Simulation summary

## rhombohedral CaEuTh2P4 in #166
DFT (r2SCAN) results
cell volume V (hexagonal axes, Z = 3): 622.1 Å³
volume per atom: 25.92 Å³

## tetragonal BaRhGeSi2 in #107
SCAN+rVV10 results
cell volume V (10 atoms): 195.6 Å³